Calculated properties

[GGA-PBEsol] Pd9Al2Bi (space group P4/mmm), neutral Al vacancy, 48-atom cell, from the pure elements: formation energy = 4.02 eV
[r²SCAN] intermetallic MgYPd2 (space group P4/mmm), V_Y[0] center, 32-atom cell, μi = μi(pure element): formation energy = 2.31 eV
[r²SCAN] calcium gallium oxide (CaGa2O4) (space group Pna2_1), V_Ga[0] center, 4a site (0.09, 0.69, 0.67), Ga-rich conditions: formation energy = 8.22 eV
[HSE] SrLa2RuO6 (space group R-3), neutral La vacancy, 30-atom cell, from the pure elements: formation energy = 7.72 eV
[r²SCAN+U] SrCr2O4 (space group Pmmn), neutral Cr vacancy, site 4e at 0.25 0.01 0.5, Cr-rich: formation energy = 5.99 eV
[r²SCAN] BaGe4O9 (space group P321), V_Ba[0] center, Ba-rich growth conditions: formation energy = 12.19 eV
[r²SCAN+SOC] ZrHf4C4N (space group R3m), Hf_Zr[0] center, 40-atom cell, μi = μi(pure element) (remark: doubtful: it includes the strain energy of another functional's geometry): formation energy = -0.07 eV
[r²SCAN] Sr6YAlB6O18 (space group R-3), V_Sr[0] center, Sr-rich growth conditions: formation energy = 10.37 eV